Calculated properties

We ran r2SCAN on β-gallia in #12 and found that its lattice thermal conductivity in its best direction at 300 K by the Boltzmann equation in r2SCAN is 22.24 W/(m K).

We ran r2SCAN on Ti3Pd2In2 intermetallic in #166 and found that its interband ε2 (0.5 eV) is 46, its interband ε2 (0.75 eV) is 37, its interband ε2 (1 eV) is 30, its interband ε2 (1.25 eV) is 27, its interband ε2 (1.5 eV) is 24 and its interband ε2 (2 eV) is 20.

We ran r²SCAN+rVV10 on FeSi2 (iron disilicide) in #140 (remark: not the ground state) and found that its energy of formation is -0.1 eV per atom. When FeSi2 (β-lebeauite, Cmce) is measured, the formation enthalpy is -19.4 kcal/mol, or -0.28 eV/atom (298 K).

We ran HSE06 on HoDyCF2 in #156 (remark: 4f levels left out) and found that its calculated least direct gap is 2.09 eV.